At the PET-OMat-S (machine-learned potential) level, LiCuCl2 (P3m1, no. 156) shows a unit cell volume of 80.75 Å³, a number of atoms in the cell of 4 and a volume per atom of 20.19 Å³. According to PET-OMat-S+D3(BJ) (machine-learned potential), Ag2MnZrSe4 (Fmm2, no. 42) has a volume of the conventional unit cell of 837.0 Å³ and a number of formula units Z of 4. At the PET-OMAD-S+D3(BJ) (machine-learned potential) level, CsO3Cl (Pmn21, no. 31) shows a unit-cell volume of 181.7 Å³ and a number of atoms in the cell of 10. According to r²SCAN, Fe2Ni (Fd-3m, no. 227) (remark: doubtful) has a volume of the conventional unit cell (Z = 8) of 287.8 Å³. At the PET-OMat-S (machine-learned potential) level, α-YC2 shows a cell volume (Z = 2) of 83.76 Å³ and a volume per atom of 13.96 Å³. According to MACE-MPA-0 (machine-learned potential), PdNi2Sn4 (P-1) has a cell volume (7 atoms) of 135.2 Å³. According to GGA-PBEsol, Fe4TeSO12 (Cmmm, no. 65) has a cell volume V (36 atoms) of 337.4 Å³ and a volume per atom of 9.372 Å³. At the PET-OMAD-S (machine-learned potential) level, Pd2AuAgCu2Sn2 (Pm, no. 6) shows a volume of the conventional unit cell (Z = 1) of 128.0 Å³. At the r2SCAN+rVV10 level, LiGaTe2 (P-4m2, no. 115) shows a unit cell volume (4 atoms) of 116.5 Å³ and a volume per atom of 29.12 Å³. At the GGA-PBEsol level, Au4SnSb (P4mm, no. 99) shows a unit-cell volume (Z = 1) of 121.5 Å³ and a volume per atom of 20.25 Å³. At the MACE-MPA-0+D3(BJ) (machine-learned potential) level, MgGa4O7 (C2/c, no. 15) shows a cell volume (48 atoms) of 598.4 Å³ and a volume per atom of 12.47 Å³. At the r²SCAN level, CuIn2O4 (Fd-3m, no. 227) shows a volume of the unit cell of 710.6 Å³ and a number of atoms in the cell of 56.